Computed values

| formula | symmetry | method | result |
|---|---|---|---|
| monoclinic Ca<sub>2</sub>N<sub>4</sub>NpSc | #10 | DFT-r2SCAN | nearest neighbours (Np–N) 2.14 Å; nearest neighbours (Sc–N) 2.23 Å; nearest neighbours (Ca–N) 2.47 Å |
| tetragonal AgCaLaY | #99 | DFT-r2SCAN | nearest neighbours (Y–Ag) 3.09 Å; nearest neighbours (Ca–Ag) 3.24 Å; nearest neighbours (La–La) 3.68 Å |
| tetragonal Cu<sub>3</sub>DyO<sub>8</sub>Pb<sub>2</sub>Sr<sub>2</sub> | #123 | r²SCAN+U | nearest neighbours (Cu–O) 1.86 Å; nearest neighbours (Pb–O) 2.15 Å; nearest neighbours (Dy–O) 2.39 Å; nearest neighbours (Sr–O) 2.57 Å |
| ScHfIn2 | P4/mmm | DFT-r2SCAN | nearest neighbours (Hf–In) 3.12 Å; nearest neighbours (Sc–Sc) 3.14 Å |